With r2SCAN+U, we obtain for CoP2O7 (space group P21) a unit cell volume (20 atoms) of 230.2 Å³ and a volume per atom of 11.51 Å³. Calculations on La6(NH2)2As5 (space group C2/m) with rev-vdW-DF2 yield a unit cell volume (34 atoms) of 755.5 Å³. With PBEsol, we obtain for HfZr2TiReOs3 (space group P4mm) a unit cell volume (Z = 1) of 131.4 Å³. Calculations on Li5Cr7Mo4O19 (space group P1) with r2SCAN+U yield a unit cell volume of 352.1 Å³ and a number of formula units Z of 1. With r2SCAN, we obtain for Ta4CuB (space group P4/mcc, No. 124) a unit cell volume (12 atoms) of 176.8 Å³. With revPBE, we obtain for MgCu2-type CeAl2 a unit cell volume (Z = 8) of 513.6 Å³. Calculations on Mg2Hg2SeTe3 (space group Pm) with PBE+D3(BJ) yield a unit cell volume of 254.7 Å³ and a number of formula units Z of 1. With r2SCAN, we obtain for rhombohedral Bi2Te3 a unit cell volume (hexagonal axes, Z = 3) of 547.0 Å³. Calculations on Ag4CaAs2 (space group R-3m, No. 166) with HSE06 yield a unit cell volume (hexagonal axes) of 422.6 Å³ and a number of atoms in the cell of 21. With PBE, we obtain for Hf2MoN3 (space group Immm, No. 71) a unit cell volume (12 atoms) of 134.5 Å³. Calculations on CsSrIrH6 (space group F-43m, No. 216) with r2SCAN yield a unit cell volume (Z = 4) of 548.5 Å³ and a volume per atom of 15.24 Å³. Calculations on La2GaSi2 (space group P4/mbm, No. 127) with PET-OMat-S (machine-learned potential) yield a unit cell volume of 242.5 Å³ and a number of formula units Z of 2. Calculations on Zr3Mo2Al3B (space group Cmcm, No. 63) with r2SCAN yield a unit cell volume (Z = 4) of 595.8 Å³. Calculations on K2NiF4-type Ca2SiO4 with MACE-MPA-0 (machine-learned potential) yield a unit cell volume (Z = 2) of 152.9 Å³. With r2SCAN, we obtain for tetragonal ZrAl3 a unit cell volume (16 atoms) of 275.2 Å³. Calculations on RuAu4Cu3 (space group Pmmm, No. 47) with PET-OMat-S (machine-learned potential) yield a unit cell volume of 122.2 Å³ and a number of formula units Z of 1. With r2SCAN+D3(BJ), we obtain for ScCl3 (space group R-3) a unit cell volume (hexagonal axes, 24 atoms) of 617.5 Å³. Calculations on AuCaSb (space group F-43m, No. 216) with r2SCAN+D3(BJ)-ATM yield a unit cell volume of 305.3 Å³ and a number of atoms in the cell of 12. With HSE06, we obtain for NiAu4Cu (space group P4/mmm, No. 123) a unit cell volume (6 atoms) of 92.55 Å³. Calculations on HfPd2Cu (space group I4/mmm) with HSE06 yield a unit cell volume of 123.0 Å³ and a number of atoms in the cell of 8. With r2SCAN, we obtain for Mn3Cu3SbAs2 (space group P-62m) a unit cell volume of 145.9 Å³ and a number of atoms in the cell of 9. Calculations on CsHg2F6 (space group P4/mmm, No. 123) with r2SCAN yield a unit cell volume (9 atoms) of 175.1 Å³. With optB86b-vdW, we obtain for MnP-type PdGe a unit cell volume (Z = 4) of 129.6 Å³. With LDA, we obtain for GaAlP2 (space group Pmc21, No. 26) a unit cell volume of 159.2 Å³, a number of formula units Z of 2 and a volume per atom of 19.90 Å³. With PBEsol, we obtain for KBe2BO3F2 (space group R-3c, No. 167) a unit cell volume (hexagonal axes) of 639.7 Å³ and a number of atoms in the cell of 54. With HSE12+SOC, we obtain for Ti3Zn6Si2Ge (space group C2/m, No. 12) a unit cell volume of 344.7 Å³ and a number of formula units Z of 2. Calculations on K4Co3O5 (space group P-1, No. 2) with PBE+U yield a unit cell volume (Z = 2) of 406.1 Å³. With vdW-DF2, we obtain for Pd8B3C (space group P422, No. 89) a unit cell volume (12 atoms) of 159.7 Å³. Calculations on ZrRu7 (space group Fm-3m, No. 225) with PET-OMat-S (machine-learned potential) yield a unit cell volume (Z = 4) of 466.9 Å³. With r2SCAN+U, we obtain for MgNiCoF6 (space group P-31c, No. 163) a unit cell volume of 197.5 Å³ and a number of formula units Z of 2. With r2SCAN+rVV10, we obtain for ThI2Cl2 (space group I41md, No. 109) a unit cell volume (20 atoms) of 674.4 Å³. With HSE06+D3, we obtain for ordered Hg0.5Cd0.5Br2 (space group I-4, No. 82) a unit cell volume of 383.5 Å³, a number of atoms in the cell of 12 and a volume per atom of 31.96 Å³.